First-principles data

| compound | space group | method | N(EF) [per eV per atom] |
|---|---|---|---|
| rhombohedral NaFe₃(CO₃)₄ | R32 | r2SCAN+U | 0.43 |
| orthorhombic La₂SnBi₅ | Cmmm | r2SCAN+rVV10 | 0.54 |
| La12Al5Sn | Immm | r2SCAN | 0.86 |
| Th2Zn17-type Y₂Co₁₇ | - | r2SCAN | 0.89 |
| orthorhombic Sr₂Zn₃In₅ | Ibam | r2SCAN | 0.32 |
| tetragonal Nb₆MoCo | I4/mmm | r2SCAN | 0.68 |
| MnNi2Au | P4/mmm | r2SCAN | 0.71 |
| CuScSn2Se5 | Cmc21 | r2SCAN+rVV10 | 0.51 |
| tetragonal LiEu₂H₄ | I4/mmm | r2SCAN | 0.50 |
| tetragonal Co₅Al₄Si | P4/mmm | r2SCAN | 0.31 |
| monoclinic Ru₂As₃ | C2/m | r2SCAN | 0.33 |
| rhombohedral VGa₁₂Al₆ | R3̄ | r2SCAN | 0.36 |
| MgZn4Al | F-43m | r2SCAN | 0.33 |
| orthorhombic AuSe₃ | Pnma | r2SCAN+rVV10 | 0.43 |
| monoclinic Ca₃Mg₇Pd₄ | C2/m | r2SCAN | 0.43 |
| rhombohedral SrZrBi₂ | R3̄m | r2SCAN+rVV10 | 0.21 |
| orthorhombic CuAgIn₂ | Amm2 | r2SCAN | 0.30 |
| Ta4NbSe10 | R3m | r2SCAN+rVV10 | 0.44 |
| cubic Ba₂NdIrO₆ | Fm3̄m | r2SCAN | 0.30 |
| orthorhombic Hf₂ZrAlN | Cmcm | r2SCAN | 0.47 |
| orthorhombic V₂Co₃Pt | Cmmm | r2SCAN | 0.68 |
| MgCuAl4 | Cmcm | r2SCAN | 0.31 |
| rhombohedral La₄Ce₃AcN₈ | R3̄m | r2SCAN | 0.58 |
| orthorhombic Sc₂Pt₂In | Immm | r2SCAN | 0.46 |
| tetragonal FeRh₄Al₅ | P4/mmm | r2SCAN | 0.23 |
| tetragonal Ca₂EuAsCl₃ | P4/mmm | r2SCAN+rVV10 | 0.019 |
| Ce2Pt4Si2P | Cm | r2SCAN | 0.53 |
| monoclinic Pt₃Ag₇ | C2/m | r2SCAN | 0.32 |
| rhombohedral Y₄PdAg₂Al | R3̄m | r2SCAN | 0.65 |
| InRh5S8 | F-43m | r2SCAN | 0.11 |
| monoclinic Ni₃Pt₄B₂ | C2/m | r2SCAN | 0.51 |
| tetragonal V₅Mo₄Zn | P4/mmm | r2SCAN | 0.68 |